Calculated properties

[r²SCAN] tetragonal Ag4 Sc1 Y1 in #123: formation energy = -0.30 eV per atom
[HSE06] monoclinic Mg1 Sb2 Se4 in #12: computed band gap = 1.55 eV